Crystal; Space group; Theory; Remark; Result
Ti9Cr4Ni; P63/mmc; DFT (r2SCAN); -; electronic density of states at the Fermi level N(EF) 0.95 per eV per atom
Ni(100)/1L ZrSe3 contact; -; r2SCAN+rVV10; the sheet didn't stay whole; "work of separation without relaxation 2.32 J m-2; sheet-to-surface distance 1.97 Å; contact work function 5.03 eV; change in vacuum level upon adsorption of the 2D material -0.143 eV"
orthorhombic Ni2HfSc3; Pmc21, no. 26; DFT (r2SCAN); -; "main component Vzz of the EFG tensor at Hf -7.42 ×10²¹ V/m²; EFG asymmetry parameter η at the Hf site 0.77; absolute value of the nuclear quadrupole coupling constant of hafnium 604 MHz; highest Hf NQR frequency 121 MHz"
triclinic Ga3Ru2La2; P-1, no. 2; DFT (r2SCAN); -; "interband contribution to ε2 at 0.5 eV 54; interband contribution to ε2 at 0.75 eV 45; interband contribution to ε2 at 1 eV 33; interband contribution to ε2 at 1.25 eV 32; interband contribution to ε2 at 1.5 eV 26; interband contribution to ε2 at 2 eV 21"
orthorhombic SnTl2LiBr5; Cmc21, no. 36; r2SCAN+rVV10; -; E_f -1.08 eV/atom
MgY2Ag; P4/mmm; DFT (PBEsol); -; E_f -0.21 eV/atom
rhombohedral TaHf3C4; R-3m, no. 166; DFT (r2SCAN); -; "mean Bader charge on hafnium atoms 2.06 e; mean Bader charge on tantalum atoms 2.05 e; mean Bader charge on carbon atoms -2.05 e"
tetragonal ZnTiZr2N; P4/mmm, no. 123; DFT (r2SCAN); -; "interband contribution to ε2 at 0.5 eV 27; interband contribution to ε2 at 0.75 eV 29; interband contribution to ε2 at 1 eV 26; interband contribution to ε2 at 1.25 eV 21; interband contribution to ε2 at 1.5 eV 21; interband contribution to ε2 at 2 eV 21"